First-principles data

(10-14)-oriented BaCdInBi2 surface (P63/mmc) by r2SCAN+rVV10 -> surface energy γ 0.55 J/m²
Y5Si4 (P21/c) by r2SCAN -> √⟨u²⟩ per Cartesian component for Y at 0 K 0.040 Å, √⟨u²⟩ per Cartesian component for Si at 0 K 0.053 Å